Q: What does DFT (r2SCAN) give for Cs9MgI11 (space group P63)?
A: The net spin moment is 0.00 Bohr magnetons per atom.